{"compound": "Sc2Ba3O6", "space_group": "I4/mmm, tetragonal", "method": "r²SCAN", "EFG tensor eigenvalue Vzz for Sc [×10²¹ V/m²]": 5.32, "scandium electric field gradient (EFG) asymmetry parameter": 0.00, "magnitude of the Sc quadrupole coupling constant [MHz]": 28.3, "highest NQR transition frequency for Sc [MHz]": 6.06}
{"compound": "SrCu2P2", "space_group": "I4/mmm", "method": "r²SCAN", "EFG tensor eigenvalue Vzz for Sr [×10²¹ V/m²]": 0.16, "strontium electric field gradient (EFG) asymmetry parameter": 0.00, "magnitude of the Sr quadrupole coupling constant [MHz]": 1.16, "highest NQR transition frequency for Sr [MHz]": 0.193, "EFG tensor eigenvalue Vzz for Cu [×10²¹ V/m²]": -0.22, "copper electric field gradient (EFG) asymmetry parameter": 0.00}
{"compound": "C32H16Cl2GeN8", "space_group": "P-1, triclinic", "method": "r2SCAN+rVV10", "EFG tensor eigenvalue Vzz for Ge [×10²¹ V/m²]": 4.95, "germanium electric field gradient (EFG) asymmetry parameter": 0.26, "magnitude of the Ge quadrupole coupling constant [MHz]": 23.4, "highest NQR transition frequency for Ge [MHz]": 3.89, "EFG tensor eigenvalue Vzz for Cl [×10²¹ V/m²]": 16.5, "chlorine electric field gradient (EFG) asymmetry parameter": 0.04}
{"compound": "RhMnCa2O6", "space_group": "C2/m, monoclinic", "method": "r2SCAN+U", "EFG tensor eigenvalue Vzz for Ca [×10²¹ V/m²]": -2.82, "calcium electric field gradient (EFG) asymmetry parameter": 0.46, "magnitude of the Ca quadrupole coupling constant [MHz]": 2.78, "highest NQR transition frequency for Ca [MHz]": 0.583, "EFG tensor eigenvalue Vzz for Mn [×10²¹ V/m²]": 0.19, "manganese electric field gradient (EFG) asymmetry parameter": 0.30}
{"compound": "Mn2AgGeTe4", "space_group": "I-42m, tetragonal", "method": "r2SCAN+rVV10", "EFG tensor eigenvalue Vzz for Ag [×10²¹ V/m²]": 1.57, "silver electric field gradient (EFG) asymmetry parameter": 0.00, "EFG tensor eigenvalue Vzz for Mn [×10²¹ V/m²]": 0.92, "manganese electric field gradient (EFG) asymmetry parameter": 0.00, "magnitude of the Mn quadrupole coupling constant [MHz]": 7.36, "highest NQR transition frequency for Mn [MHz]": 2.21}
{"compound": "Cu4MgLa2Si3", "space_group": "P-4m2, tetragonal", "method": "r²SCAN", "EFG tensor eigenvalue Vzz for La [×10²¹ V/m²]": 8.64, "lanthanum electric field gradient (EFG) asymmetry parameter": 0.57, "magnitude of the La quadrupole coupling constant [MHz]": 43.0, "highest NQR transition frequency for La [MHz]": 8.91, "EFG tensor eigenvalue Vzz for Mg [×10²¹ V/m²]": -0.23, "magnesium electric field gradient (EFG) asymmetry parameter": 0.00}
{"compound": "GaZnCuF6", "space_group": "P-31c, trigonal", "method": "r²SCAN", "EFG tensor eigenvalue Vzz for Cu [×10²¹ V/m²]": 0.37, "copper electric field gradient (EFG) asymmetry parameter": 0.00, "magnitude of the Cu quadrupole coupling constant [MHz]": 1.94, "highest NQR transition frequency for Cu [MHz]": 0.972, "EFG tensor eigenvalue Vzz for Zn [×10²¹ V/m²]": 2.32, "zinc electric field gradient (EFG) asymmetry parameter": 0.00}
{"compound": "melilite-type MgCa2Ge2O7", "method": "r²SCAN", "EFG tensor eigenvalue Vzz for Ca [×10²¹ V/m²]": -3.34, "calcium electric field gradient (EFG) asymmetry parameter": 0.42, "magnitude of the Ca quadrupole coupling constant [MHz]": 3.29, "highest NQR transition frequency for Ca [MHz]": 0.693, "EFG tensor eigenvalue Vzz for Mg [×10²¹ V/m²]": -0.065, "magnesium electric field gradient (EFG) asymmetry parameter": 0.00}
{"compound": "Ag3Sb4F24", "space_group": "I-43d, cubic", "method": "r²SCAN", "EFG tensor eigenvalue Vzz for Ag [×10²¹ V/m²]": -6.89, "silver electric field gradient (EFG) asymmetry parameter": 0.00, "EFG tensor eigenvalue Vzz for Sb [×10²¹ V/m²]": -0.63, "antimony electric field gradient (EFG) asymmetry parameter": 0.00, "magnitude of the Sb quadrupole coupling constant [MHz]": 8.28, "highest NQR transition frequency for Sb [MHz]": 2.48}
{"compound": "C10H8CdCl2I2N2", "space_group": "P21/c, monoclinic", "method": "r2SCAN+rVV10", "EFG tensor eigenvalue Vzz for I [×10²¹ V/m²]": -21.8, "iodine electric field gradient (EFG) asymmetry parameter": 0.13, "magnitude of the I quadrupole coupling constant [MHz]": 363, "highest NQR transition frequency for I [MHz]": 108, "EFG tensor eigenvalue Vzz for Cl [×10²¹ V/m²]": 35.8, "chlorine electric field gradient (EFG) asymmetry parameter": 0.10}
{"compound": "PrLi3Sb2", "space_group": "P-3m1, trigonal", "method": "r²SCAN", "EFG tensor eigenvalue Vzz for Sb [×10²¹ V/m²]": 0.99, "antimony electric field gradient (EFG) asymmetry parameter": 0.00, "magnitude of the Sb quadrupole coupling constant [MHz]": 12.9, "highest NQR transition frequency for Sb [MHz]": 3.88}
{"compound": "AlPdRh", "space_group": "I4mm, tetragonal", "method": "r²SCAN", "EFG tensor eigenvalue Vzz for Rh [×10²¹ V/m²]": 2.45, "rhodium electric field gradient (EFG) asymmetry parameter": 0.00, "EFG tensor eigenvalue Vzz for Pd [×10²¹ V/m²]": -0.61, "palladium electric field gradient (EFG) asymmetry parameter": 0.00, "magnitude of the Pd quadrupole coupling constant [MHz]": 9.80, "highest NQR transition frequency for Pd [MHz]": 2.94}